Calculated properties

| compound | space group | functional | unit cell volume (6 atoms) [Å³] | volume per atom [Å³] |
|---|---|---|---|---|
| PbPtO4 | No. 10 | MS-B86bl | 76.53 | 12.76 |